First-principles data

ordered YAs0.75Sb0.25 in Cmmm by GGA-PBEsol => lowest optical phonon at the zone centre (negative if imaginary) 84.23 cm⁻¹, mean linear thermal expansion coefficient at 300 K 10.55 10⁻⁶/K, mean Grüneisen parameter at 300 K 1.539, heat capacity at constant pressure at 300 K 48.62 J/(mol K), entropy at 298.15 K 70.48 J/(mol K)
strontium zirconium nitride SrZrN2 in R-3m by PET-OMAD-S (machine-learned potential) => lowest optical phonon at the zone centre (negative if imaginary) 105.4 cm⁻¹, mean linear thermal expansion coefficient at 300 K 11.78 10⁻⁶/K, thermal expansion coefficient across the c axis at 300 K 10.26 10⁻⁶/K, thermal expansion coefficient along the c axis at 300 K 14.81 10⁻⁶/K, mean Grüneisen parameter at 300 K 2.247, heat capacity at constant pressure at 300 K 84.60 J/(mol K)
MgCd2O3 in P-3m1 by PET-OMAD-S (machine-learned potential) => lowest optical phonon at the zone centre (negative if imaginary) 93.28 cm⁻¹, mean linear thermal expansion coefficient at 300 K 14.69 10⁻⁶/K, thermal expansion coefficient across the c axis at 300 K 18.52 10⁻⁶/K, thermal expansion coefficient along the c axis at 300 K 7.020 10⁻⁶/K, mean Grüneisen parameter at 300 K 2.077, heat capacity at constant pressure at 300 K 132.48 J/(mol K)
rhodium arsenide RhAs2 in P21/c by PET-OMAD-S (machine-learned potential) => lowest optical phonon at the zone centre (negative if imaginary) 90.17 cm⁻¹, mean linear thermal expansion coefficient at 300 K 7.946 10⁻⁶/K, mean Grüneisen parameter at 300 K 1.442, heat capacity at constant pressure at 300 K 69.90 J/(mol K), entropy at 298.15 K 86.31 J/(mol K)